Q: What does r2SCAN+rVV10 give for Sn₄Bi₂Se₇ (space group C2/m)?
A: The Se 4p PDOS per atom integrated over occupied states is 4.5 and the barycentre of the filled part of the Se 4p band referenced to the Fermi energy is -3.17 eV.